{"compound": "Rb2AgPa2Se6 (rubidium silver protactinium selenide)", "space_group": "C2/m, no. 12", "method": "r2SCAN+rVV10", "ΔEf [eV/atom]": -1.39}
{"compound": "Ga2PaBr6 (gallium protactinium bromide)", "space_group": "R-3, no. 148", "method": "r2SCAN+rVV10", "splitting between the top valence band and the next same-spin band [eV]": 1.64, "depth of the opposite-spin valence-band top below the VBM [eV]": 1.67}
{"compound": "CrMoO4F", "space_group": "P4/nmm, no. 129", "method": "DFT-HSE06", "largest absolute integrated magnetization in any Cr atomic sphere [Bohr magnetons]": 2.42}
{"compound": "Mn2TiS6 (manganese titanium sulfide)", "space_group": "P-3m1, no. 164", "method": "r2SCAN+rVV10 shifted to the HSE06 gap", "zero-frequency electronic refractive index": 3.87, "ε∞": 15.0, "n(589 nm)": 4.56, "birefringence in the long-wavelength limit": 0.823, "refractive-index anisotropy at 589 nm": 1.560, "absorption threshold for vertical transitions at α = 1 μm⁻¹ [eV]": 0.99}
{"compound": "Y6Bi2SbSe3", "space_group": "C2/m, no. 12", "method": "r2SCAN+rVV10", "Sb NQCC (absolute value) [MHz]": 33.5, "highest zero-field quadrupole resonance frequency of the Sb nuclei [MHz]": 10.0}
{"compound": "intermetallic Ag2Ga2Bi", "space_group": "P4/mbm, no. 127", "method": "DFT-r2SCAN", "ΔEf [eV/atom]": 0.17}
{"compound": "intermetallic Ta4WMo5(110) surface", "space_group": "P4/mmm, no. 123", "system": "4.5 Å film", "method": "r2SCAN+SOC", "remark": "doubtful: it includes the strain energy of another functional's geometry", "surface formation energy [J/m²]": 3.03}
{"compound": "chalcopyrite AgAlSe2", "system": "H interstitial defect, in the growth that favours it most", "method": "r2SCAN with HSE06 band edges", "remark": "further charges may be stable", "defect formation energy at the valence band maximum (q = +1) [eV]": 0.57, "defect formation energy at the valence band maximum (q = -1) [eV]": 3.38}
{"compound": "ZrTe5 (zirconium telluride)", "space_group": "Cm, no. 8", "system": "hole carriers", "method": "HSE06 with spin–orbit coupling", "(S²σ/τ)_max at T = 300 K [×10¹⁰ W/(m K² s)]": 9.6, "(S²σ/τ)_max at T = 600 K [×10¹⁰ W/(m K² s)]": 22, "(S²σ/τ)_max at T = 900 K [×10¹⁰ W/(m K² s)]": 33}
{"compound": "Ti2FePtSb2 (titanium iron platinum antimonide)", "space_group": "I-42d, no. 122", "method": "DFT-r2SCAN", "constant-volume specific heat capacity at 298 K [J g⁻¹ K⁻¹]": 0.234}
{"compound": "intermetallic Nd2Cd7", "space_group": "P-3m1, no. 164", "method": "DFT-r2SCAN", "G-modulus [GPa]": 16, "tensile modulus [GPa]": 44}
{"compound": "Rb2KAsF6", "space_group": "Fm-3m, no. 225", "method": "DFT-r2SCAN", "effective mass of electrons [m₀]": 2.80}